Simulation summary

| Crystal | Space group | Method | Result |
|---|---|---|---|
| NiAs-type PtSn | - | PET-OMATPES (a learned potential that was trained on r2SCAN), at its own relaxed structure and not DFT's | volume of the conventional unit cell 81.48 Å³; number of atoms in the cell 4; volume per atom 20.37 Å³ |
| BeZn2S2Se | #156 | PBEsol+U | cell volume 112.0 Å³; number of formula units Z 1 |
| NbPd | #129 | DFT (r2SCAN) | cell volume 66.18 Å³; number of atoms in the cell 4 |
| WMoO6 | #25 | SevenNet-l3i5 (machine-learned potential) | cell volume 116.6 Å³; number of formula units Z 1 |
| Na4CaCr3O12 | #206 | DFT (r2SCAN) | unit-cell volume (160 atoms) 2117 Å³ |
| Hg4SeS3 | P-43m | AM05 | unit cell volume 217.6 Å³; number of formula units Z 1 |
| B3P2Sb | Imm2 | PET-MAD-S 1.6 (machine-learned potential) | conventional cell volume 162.0 Å³; number of atoms in the cell 12 |
| BaCo2C2 | #139 | AM05 | cell volume V 130.6 Å³; number of formula units Z 2 |
| A15 Nb3Sn | Pm-3n | DFT (PBEsol) | volume of the unit cell 145.2 Å³; number of formula units Z 2; volume per atom 18.14 Å³ |
| Rb3RuCl7 | #127 | r2SCAN+rVV10 | volume of the unit cell (22 atoms) 633.8 Å³ |
| Mo2CS2 | #166 | r2SCAN+rVV10 | volume of the unit cell (hexagonal axes, 15 atoms) 219.1 Å³ |
| Sc3Rh3SiP2 | #189 | DFT (r2SCAN) | cell volume (Z = 1) 136.9 Å³ |
| In5PAs2Sb2 | #44 | DFT (PBE) | unit cell volume 630.5 Å³; number of formula units Z 2 |
| HgTe | F-43m | PET-MAD-S 1.6 (machine-learned potential) | unit-cell volume (8 atoms) 284.8 Å³ |
| ScInN2 | #26 | DFT (PBEsol) | volume of the unit cell 117.9 Å³; number of formula units Z 2; volume per atom 14.74 Å³ |
| BaSrNi2Zn2Ge4 | C222 | DFT (LDA) | cell volume V 367.7 Å³; number of atoms in the cell 20 |